When strontium zinc hafnium sulfide (Sr2ZnHfS5) in Cmc21, No. 36 is calculated with HSE06+SOC, the S (undoped, 900 K) is -540 uV/K. When rubidium bismuth sulfide (RbBiS2) in R-3m, No. 166 is calculated with r2SCAN+SOC (remark: The undoped crystal's own electrons and holes change the coefficient by 10 μV/K or more up to 10¹⁸ per cm³ at 900 K, and the second set's often at heavier doping and lower temperature too. Those values hang on the gap, and on giving electrons and holes the same relaxation time. r2SCAN usually makes a gap too narrow. HSE06 gives these bands a gap of 1.49 eV), the S (undoped, 900 K) is -395 uV/K. When SeS2 in P1, No. 1 is calculated with r2SCAN+SOC, the S (undoped, 900 K) is -358 uV/K. We ran r2SCAN+SOC on CaAgAs in P-62m (remark: The undoped crystal's own electrons and holes change the coefficient by 10 μV/K or more up to 10¹⁸ per cm³ at 300 K, up to 10¹⁹ at 600 K and up to 10¹⁹ at 900 K, and the second set's often at heavier doping and lower temperature too. Those values hang on the gap, and on giving electrons and holes the same relaxation time. r2SCAN usually makes a gap too narrow. HSE06 gives these bands a gap of 0.07 eV) and found that its Seebeck coefficient along a at zero doping and T = 300 K is 33 uV/K, its Seebeck coefficient along a at zero doping and T = 600 K is 13 uV/K, its Seebeck coefficient along a at zero doping and T = 900 K is -5 uV/K, its Seebeck coefficient S_c of the undoped material at 300 K is 40 uV/K, its Seebeck coefficient S_c of the undoped material at 600 K is 49 uV/K and its Seebeck coefficient S_c of the undoped material at 900 K is 56 uV/K. We ran HSE06+SOC on strontium lanthanum tantalum nitride (SrLa2Ta2N6) in I4/mmm, No. 139 and found that its Seebeck coefficient along a at zero doping and T = 600 K is -149 uV/K and its Seebeck coefficient along a at zero doping and T = 900 K is -127 uV/K. When Sr2GaGeP in P21/m, No. 11 is calculated with r2SCAN+SOC (remark: The undoped crystal's own electrons and holes change the coefficient by 10 μV/K or more up to 10¹⁸ per cm³ at 300 K, up to 10¹⁹ at 600 K and up to 10²⁰ at 900 K, and the second set's often at heavier doping and lower temperature too. Those values hang on the gap, and on giving electrons and holes the same relaxation time. r2SCAN usually makes a gap too narrow. HSE06 gives these bands a gap of 0.39 eV), the Seebeck coeff. (intrinsic, 3rd most conductive direction, 600 K) is -33 uV/K and the Seebeck coeff. (intrinsic, 3rd most conductive direction, 900 K) is -47 uV/K. When Fe3C-type Pd3Si is calculated with r2SCAN+SOC (remark: The undoped crystal's own electrons and holes change the coefficient by 10 μV/K or more up to 10²¹ per cm³ at 300 K, up to 10²¹ at 600 K and up to 10²¹ at 900 K, and the second set's often at heavier doping and lower temperature too. Those values, of which some even have their sign reversed, hang on the overlap, and on giving electrons and holes the same relaxation time), the Seebeck coefficient along a at zero doping and T = 300 K is -2 uV/K, the Seebeck coefficient along a at zero doping and T = 600 K is 0 uV/K, the Seebeck coefficient along a at zero doping and T = 900 K is -1 uV/K, the Seebeck coefficient S_b of the undoped material at 300 K is -8 uV/K, the Seebeck coefficient S_b of the undoped material at 600 K is 1 uV/K and the Seebeck coefficient S_b of the undoped material at 900 K is 8 uV/K. When copper molybdenum selenide (Cu2MoSe4) in I-42m, No. 121 is calculated with HSE06+SOC, the Seebeck coefficient along a at zero doping and T = 900 K is 394 uV/K and the Seebeck coefficient S_c of the undoped material at 900 K is 247 uV/K.